First-principles data

| Compound | Space group | Method | Remark | Result |
|---|---|---|---|---|
| Rb2AuCuSe2 | C2/m | r²SCAN | - | volume of the unit cell 412.1 Å³; number of atoms in the cell 12 |
| LaZnRhGe2 | I-4m2 | r²SCAN | - | volume of the unit cell (Z = 2) 189.5 Å³ |
| FeC4N6 | P4_2/mnm | r²SCAN | - | volume of the unit cell 298.2 Å³; number of atoms in the cell 22; volume per atom 13.56 Å³ |
| Ti3SnV2S4 | P-6m2 | GGA-PBE | - | volume of the unit cell (10 atoms) 153.6 Å³ |
| VAl2 | I4/mmm | HSE06 | not the ground state | volume of the unit cell (Z = 2) 88.52 Å³; volume per atom 14.75 Å³ |
| Bi2S2Se | Immm | PET-OMAD-S (machine-learned potential) | - | volume of the unit cell 293.2 Å³; number of formula units Z 2 |
| V4Se8SI4 | P4/nmm | r2SCAN+rVV10 | - | volume of the unit cell 991.8 Å³; number of formula units Z 2 |
| SrIr2In9 | P6/mmm | GGA-PBEsol | - | volume of the unit cell (12 atoms) 287.2 Å³ |
| C15 HfV2 | Fd-3m | MS2 | - | volume of the unit cell 383.8 Å³; number of atoms in the cell 24; volume per atom 15.99 Å³ |
| cubic ZrO2 | Fm-3m | r2SCAN0 | - | volume of the unit cell 129.6 Å³; number of formula units Z 4; volume per atom 10.80 Å³ |
| ZrV3P2 | I4mm | HSE12s | - | volume of the unit cell (Z = 2) 166.8 Å³ |
| Zr3RhAl3Sn2 | P-62m | r²SCAN | - | volume of the unit cell (9 atoms) 174.3 Å³ |